At the r2SCAN level, trigonal Al8La3Sr [#156] shows an orbital-resolved DOS at E_F for Sr 4d (eV⁻¹ per Sr atom) of 0.57, an orbital-resolved DOS at E_F for La 5d (eV⁻¹ per La atom) of 0.80, an orbital-resolved DOS at E_F for La 4f (eV⁻¹ per La atom) of 0.11 and an orbital-resolved DOS at E_F for Al 3p (eV⁻¹ per Al atom) of 0.34.
At the r2SCAN level, rhombohedral AlAu6Pd12 [#148] shows an orbital-resolved DOS at E_F for Pd 4d (eV⁻¹ per Pd atom) of 0.98, an orbital-resolved DOS at E_F for Au 5d (eV⁻¹ per Au atom) of 0.17 and an orbital-resolved DOS at E_F for Al 3p (eV⁻¹ per Al atom) of 0.16.
According to r2SCAN, Y6Cu8P8O3 [C222] has an orbital-resolved DOS at E_F for Y 4d (eV⁻¹ per Y atom) of 0.18, an orbital-resolved DOS at E_F for Cu 3d (eV⁻¹ per Cu atom) of 0.085, an orbital-resolved DOS at E_F for P 3p (eV⁻¹ per P atom) of 0.24 and an orbital-resolved DOS at E_F for O 2p (eV⁻¹ per O atom) of 0.019.
At the r2SCAN level, orthorhombic Au2AgPd5 [#55] shows an orbital-resolved DOS at E_F for Pd 4d (eV⁻¹ per Pd atom) of 0.92, an orbital-resolved DOS at E_F for Ag 4d (eV⁻¹ per Ag atom) of 0.088 and an orbital-resolved DOS at E_F for Au 5d (eV⁻¹ per Au atom) of 0.13.
According to r2SCAN, La2Au5Sn3 [C2/c] has an orbital-resolved DOS at E_F for La 5d (eV⁻¹ per La atom) of 0.85, an orbital-resolved DOS at E_F for La 4f (eV⁻¹ per La atom) of 0.11, an orbital-resolved DOS at E_F for Au 5d (eV⁻¹ per Au atom) of 0.093, an orbital-resolved DOS at E_F for Sn 5s (eV⁻¹ per Sn atom) of 0.043 and an orbital-resolved DOS at E_F for Sn 5p (eV⁻¹ per Sn atom) of 0.40.
At the r2SCAN+rVV10 level, Nb2CSe2 [R-3m] shows an orbital-resolved DOS at E_F for Nb 4d (eV⁻¹ per Nb atom) of 0.31, an orbital-resolved DOS at E_F for C 2p (eV⁻¹ per C atom) of 0.066 and an orbital-resolved DOS at E_F for Se 4p (eV⁻¹ per Se atom) of 0.15.
At the r2SCAN level, Mg2GaGe [P21/m] shows an orbital-resolved DOS at E_F for Ga 4s (eV⁻¹ per Ga atom) of 0.046, an orbital-resolved DOS at E_F for Ga 4p (eV⁻¹ per Ga atom) of 0.30, an orbital-resolved DOS at E_F for Ge 4s (eV⁻¹ per Ge atom) of 0.028 and an orbital-resolved DOS at E_F for Ge 4p (eV⁻¹ per Ge atom) of 0.25.
At the r2SCAN level, YNi2Si [P63/mmc] shows an orbital-resolved DOS at E_F for Y 4d (eV⁻¹ per Y atom) of 0.61, an orbital-resolved DOS at E_F for Ni 3d (eV⁻¹ per Ni atom) of 0.44 and an orbital-resolved DOS at E_F for Si 3p (eV⁻¹ per Si atom) of 0.47.